Calculated properties

Crystal  Symmetry  Functional  Remark  Result
monoclinic SrMgCrF7  P21/c  Boltzmann equation in the hybrid HSE06  without scattering by spins  κL,max/κL,min at 300 K (HSE06, BTE) 1.43; lowest directional lattice thermal conductivity at 300 K from the Boltzmann transport equation with HSE06 0.99 W m⁻¹ K⁻¹; κl,avg (HSE06, T = 300 K) 1.2 W m⁻¹ K⁻¹
orthorhombic GdGaO3  Pnma  Boltzmann equation in the hybrid HSE06  without scattering by spins  κL,max/κL,min at 300 K (HSE06, BTE) 1.19; smallest principal value of the lattice thermal conductivity tensor at 300 K (HSE06) 5.78 W m⁻¹ K⁻¹; HSE06-BTE ⟨κl⟩ at 300 K 6.46 W m⁻¹ K⁻¹